CaScCu$_2$Si$_2$ (P$\bar{3}$m1, trigonal) by GGA-PBEsol → volume of the conventional unit cell (Z = 1) 102.6 Å³
Zr$_4$Au$_2$C$_3$ (R$\bar{3}$m, rhombohedral) by r²SCAN → cell volume (hexagonal axes) 419.9 Å³, number of formula units Z 3
Pd$_2$AuAgSn$_4$ (P$\bar{3}$m1, trigonal) by OFR2 → volume of the unit cell (Z = 1) 168.2 Å³
CoNi$_5$H$_3$ (P31m, trigonal) by r²SCAN → unit cell volume 69.66 Å³, number of formula units Z 1